Computed values

With r²SCAN+rVV10, we obtain for Al₂Cl₈Hg in #15 a calculated least direct gap with spin-orbit coupling of 3.05 eV.

With r²SCAN, we obtain for PtF4 in P212121 a calculated least direct gap with spin-orbit coupling of 1.43 eV.

With r²SCAN, we obtain for H₄La₂Po in #166 a calculated least direct gap with spin-orbit coupling of 1.59 eV.